Compound, Method, Remark, Result
Si-ended FeSi-structured cobalt monosilicide (111) covered by copper (111), r²SCAN+rVV10, -, work of separation 3.20 J/m²; work of adhesion (at most twice the metal's surface energy) 3.20 J/m²; contact angle 43 degrees; spacing 1.53 Å
calcium oxide (100) on a BaZrN2 (001) substrate, r²SCAN+rVV10, -, work of separation 0.523 J/m²; shortest distance across 2.66 Å; interface dipole 0.307 eV
tungsten disilicide (001) on a barium hexafluorotitanate (10-10) substrate, r²SCAN+rVV10, this method failed a lab check: work of separation, work of separation 0.38 J/m²
ScNi2 (111) on a barium magnesium tungstate (100) substrate, r²SCAN+rVV10, this method failed a lab check: work of separation, work of separation 2.70 J/m²
wurtzite-structured aluminum nitride (10−10) covered by aluminum (111), r²SCAN+rVV10, this method failed its lab check, work of separation 1.91 J/m²; work of adhesion (at most twice the metal's surface energy) 1.91 J/m²; contact angle 31 degrees
cubic copper(I) iodide (111)A on a zinc silicate (21-31) substrate, r²SCAN+rVV10, -, work of separation 0.611 J/m²; shortest distance across 1.92 Å; interface dipole -0.245 eV
tantalum nitride (10-10) [P-62m] on a pentaniobium trisilicide (101) substrate, r²SCAN+rVV10, -, work of separation 4.95 J/m²; shortest distance across 2.12 Å; contact potential -0.116 eV
SrCuAs (11-20) on a Sr4As2O (101) substrate, r²SCAN+rVV10, -, work of separation 0.893 J/m²; shortest distance across 2.35 Å; interface dipole 0.927 eV
"magnesium oxide (100) on a magnesium selenide (100) substrate, lattice match 2", r²SCAN+rVV10, -, work of separation 0.441 J/m²; shortest distance across 2.05 Å; interface dipole -0.854 eV
Fm-3m MgO(100) on P42/mnm NiF2(100), r²SCAN+rVV10, -, work of separation 1.32 J/m²; shortest distance across 1.96 Å; interface dipole -0.979 eV
titanium (10-10) on a barium metasilicate (001) substrate, r²SCAN+rVV10, this method failed a lab check: work of separation, work of separation 1.89 J/m²
platinum disulfide (0001) on a tellurium trioxide (0001) substrate, r²SCAN+rVV10, -, work of separation 2.16 J/m²; shortest distance across 1.47 Å; interface dipole -2.46 eV
nickel (111) on a nickel oxide (100) substrate, r²SCAN+rVV10, this method failed a lab check: work of separation, work of separation 2.02 J/m²
Pnma MoO3(100) on P63/mmc MoTe2(0001), r²SCAN+rVV10, -, work of separation 0.215 J/m²; shortest distance across 3.25 Å; interface dipole 1.23 eV
titanium silicon carbide (0001) on a niobium pentoxide (100) substrate, r²SCAN+rVV10, this method failed a lab check: work of separation, work of separation 4.58 J/m²
P-62m Pd2Ge(10-11) on F-43m ScAuSn(110), r²SCAN+rVV10, this method failed a lab check: work of separation, work of separation 2.42 J/m²